Calculated properties

With DFT-r2SCAN, we obtain for orthorhombic Sr-Ag-Au-In compound SrAg2AuIn (No. 44) an Ag 4d orbital occupancy per atom of 9.8, an occupied Ag 4d band centre relative to E_F of -4.93 eV, an Au 5d orbital occupancy per atom of 9.8, an occupied Au 5d band centre relative to E_F of -4.64 eV, an In 5s orbital occupancy per atom of 1.6 and an occupied In 5s band centre relative to E_F of -5.37 eV.